First-principles data

formula; symmetry; system; theory; remark; result
AlInSe2; I4/mcm; -; r²SCAN+rVV10; -; "shear modulus 27 GPa; Young's modulus of elasticity 65 GPa"
OY6; Pnma; -; r2SCAN; -; Y–O nearest-neighbor distance 2.40 Å
EuGaRu; P4/nmm; -; r2SCAN; -; "number of 4s electrons per gallium atom in filled states 1.1; normalized first moment of the occupied Ga 4s projected density of states about E_F -6.60 eV; number of 4p electrons per gallium atom in filled states 2.0; normalized first moment of the occupied Ga 4p projected density of states about E_F -2.37 eV"
CaYRu2Si4; Pm; -; r2SCAN; -; average imaginary part of the interband relative permittivity (800–2500 nm) 22
Pt6TaV; P4/mmm; neutral antisite Pt on the Ta sublattice, 32 atoms/cell; PBEsol+DMFT; -; "largest long-lived d-shell local moment in the paramagnetic state 2.014 μB; largest unscreened (instantaneous) d-shell local moment 2.526 μB"
LiCoRh2F12; R-3; -; r²SCAN+U+rVV10; -; bulk modulus B 39 GPa
O12PRbS2Sb2; P-1; -; r2SCAN; -; volume per atom 15 Å³ per atom
HfFe6Ga6; Immm; neutral Hf-on-Fe antisite (site 2 of 2), 26-atom cell, from the pure elements; PBEsol; -; defect formation enthalpy ΔH_f 1.3 eV
ScNbGe; I4/mmm; (001) surface, 22.2 Å film; HSE12; -; workfunction 2.9 eV
AcLaO2Te; I4mm; -; r2SCAN; -; "shear modulus 33.7 GPa; Young's modulus of elasticity 86.9 GPa; Poisson's coefficient ν 0.29; calculated density 7.40 g/cm^3; bulk modulus −V(∂P/∂V) 67.4 GPa; A^U 1.0"
Rb2UI2Br4; C2/m; -; r²SCAN+U; -; "electric field gradient V_zz at Rb 0.56 ×10²¹ V/m²; quadrupole asymmetry parameter for rubidium 0.35; modulus of the rubidium nuclear quadrupole coupling e²Qq/h 1.81 MHz; highest Rb NQR frequency 0.925 MHz; electric field gradient V_zz at I 10.4 ×10²¹ V/m²; quadrupole asymmetry parameter for iodine 0.19"
CdHgS3SeZn2; Amm2; biaxially strained by +2.25% in the (100) plane; PET-OMat-S (machine-learned potential); -; softest optical mode frequency at q = 0 (negative if unstable) 31.68 cm⁻¹
Im-3 IrP3(110) on F-43m TiPtGe(110); -; -; r²SCAN+rVV10; -; "interface separation energy 2.98 J m-2; minimum atom–atom distance between film and substrate 2.34 Å; interfacial dipole 0.317 eV"
Mo5SnV6; Immm; -; r2SCAN; -; "real relative permittivity (n² − k²) at 633 nm -1.8; ε_2 at 633 nm 30"
melt-quenched amorphous Ge–Se–S (15 at.% Ge, 35 at.% Se and 50 at.% S); -; -; r²SCAN+rVV10; "a learned potential made the glass; this method failed its lab check; its conductivities tend to be low"; "AF thermal conductivity at 100 K 0.118 W m-1 K-1; AF thermal conductivity at 150 K 0.125 W m-1 K-1; AF thermal conductivity at 200 K 0.129 W m-1 K-1; AF thermal conductivity at 250 K 0.131 W m-1 K-1; AF thermal conductivity at 400 K 0.133 W m-1 K-1; AF thermal conductivity at 500 K 0.134 W m-1 K-1"
CLa8S3Se4; R-3m; -; r²SCAN+rVV10; -; "bandwidth of hyperbolic dispersion 0.00 eV; average imaginary part of the interband relative permittivity (800–2500 nm) 20"